Computed values

Within PET-OMAD-S (machine-learned potential), calcium magnesium antimonide (CaMg<sub>5</sub>Sb<sub>4</sub>) [P-3m1] is found to have a unit cell volume (10 atoms) of 266.7 Å³. Within DFT-r2SCAN, the Pr-Ru-Al compound Pr<sub>5</sub>Ru<sub>3</sub>Al<sub>2</sub> [I2<sub>1</sub>3] is found to have a unit cell volume (Z = 4) of 976.4 Å³ and a volume per atom of 24.41 Å³. Within DFT-r2SCAN, the Li-Sc-Ni compound Li<sub>3</sub>ScNi<sub>2</sub> [Pm] is found to have a unit cell volume (78 atoms) of 1317 Å³. Within DFT-HSE06, Zr4C3O [R-3m] is found to have a unit cell volume (hexagonal axes) of 305.8 Å³ and a number of atoms in the cell of 24. Within DFT-r2SCAN, yttrium copper germanide (YCuGe) [P6<sub>3</sub>/mmc] is found to have a unit cell volume (Z = 2) of 114.8 Å³ and a volume per atom of 19.13 Å³. Within DFT-PBE, rock salt titanium monocarbide is found to have a unit cell volume (Z = 4) of 81.38 Å³. geikielite (MgTiO3) [R-3] was studied in DFT-PBEsol, where its unit cell volume (hexagonal axes, 30 atoms) equals 306.0 Å³ and its volume per atom equals 10.20 Å³. OSe<sub>2</sub>W [Cmme] was studied in r²SCAN+rVV10, where its unit cell volume equals 724.5 Å³ and its number of formula units Z equals 8. Within TPSS, rubidium gold aluminum fluoride (Rb<sub>2</sub>AuAlF<sub>6</sub>) [Fm-3m] is found to have a unit cell volume of 653.4 Å³, a number of formula units Z of 4 and a volume per atom of 16.34 Å³. zinc disulfide (ZnS<sub>2</sub>) [P-42<sub>1</sub>m] was studied in DFT-r2SCAN, where its unit cell volume equals 128.3 Å³ and its number of atoms in the cell equals 6. Within DFT-r2SCAN, nickel iridium silicide (NiIrSi<sub>2</sub>) [Pmn2<sub>1</sub>] is found to have a unit cell volume of 106.2 Å³, a number of formula units Z of 2 and a volume per atom of 13.28 Å³. Within r²SCAN+rVV10, C<sub>16</sub>H<sub>30</sub>N<sub>2</sub>NiO<sub>10</sub> [P-1] is found to have a unit cell volume of 473.2 Å³ and a number of formula units Z of 1.